Calculated properties

Formula, Space group, Theory, DMC cohesive energy [eV/atom]
Al2CS, P-3m1, diffusion Monte Carlo on cohesion (with LDA's fixed nodes), 5.17